First-principles data

La2MnPt3Ga4 (P-4m2, no. 115) / r²SCAN / formation energy -0.9 eV/atom